DFT results

Formula  Symmetry  Functional  Total magnetic moment [μB per formula unit]
hexagonal B6Rh9Y2  P6/mmm  r²SCAN  0.00
tetragonal CoPt  I4_1/amd  PBE  2.2
Bi12HfO20  R3  r²SCAN  0.00
tetragonal Al2BaIr2  I4/mmm  r²SCAN  0.00